formula, symmetry, method, result
triclinic Rb2SSnTe2, P-1, r2SCAN+rVV10, hole mass (at 4° from a) 1.1 m_e; hole mass (at 21° from the normal to the ab plane) 2.9 m_e; hole mass (at 14° from the normal to the ac plane) 6.1 m_e
Li4Ra3P4, Immm, r2SCAN with spin–orbit coupling, valence spin splitting 0.00 meV; valence spin splitting coefficient α 0.00 eV Å; conduction spin splitting 0.00 meV; conduction spin splitting coefficient α 0.00 eV Å